First-principles data

At the HSE06 with spin–orbit coupling level, conduction electrons in LaTaO4 [Cmc21] shows a highest power factor over relaxation time (300 K) of 14 ×10¹⁰ W/(m K² s), a highest power factor over relaxation time (600 K) of 33 ×10¹⁰ W/(m K² s) and a highest power factor over relaxation time (900 K) of 50 ×10¹⁰ W/(m K² s).